compound & symmetry & functional & result \\
\hline
PuHfO3 & Pnma & r2SCAN+U & Pu-site μ$_{spin}$ magnitude (incl. SOC) 4.86 Bohr magnetons \\
rhombohedral Cs$_2$PaU$_3$O$_{12}$ & R$\bar{3}$m & r2SCAN & U-site μ$_{spin}$ magnitude (incl. SOC) 0.24 Bohr magnetons; total spin magnetization with SOC 0.83 μB per formula unit \\
trigonal Rb$_3$GdSb$_2$O$_6$ & P$\bar{3}$m1 & r2SCAN & Gd-site μ$_{spin}$ magnitude (incl. SOC) 6.83 Bohr magnetons; total spin magnetization with SOC 6.97 μB per formula unit \\
cubic Rb$_2$AgYbCl$_6$ & Fm$\bar{3}$m & r2SCAN+rVV10 & Yb-site μ$_{spin}$ magnitude (incl. SOC) 0.70 Bohr magnetons \\
orthorhombic Zr$_3$Co$_2$Sn$_3$ & Cmcm & r2SCAN & Co-site μ$_{spin}$ magnitude (incl. SOC) 1.26 Bohr magnetons \\
Ag2HgF5 & C2/c & r2SCAN & Ag-site μ$_{spin}$ magnitude (incl. SOC) 0.29 Bohr magnetons \\
tetragonal RuPd$_3$Pt$_{12}$ & P4/mmm & r2SCAN & Ru-site μ$_{spin}$ magnitude (incl. SOC) 1.17 Bohr magnetons; Pd-site μ$_{spin}$ magnitude (incl. SOC) 0.06 Bohr magnetons; total spin magnetization with SOC 2.64 μB per formula unit \\
monoclinic Na$_2$NpSbTe$_4$ & P2/m & r2SCAN+rVV10 & Np-site μ$_{spin}$ magnitude (incl. SOC) 3.69 Bohr magnetons \\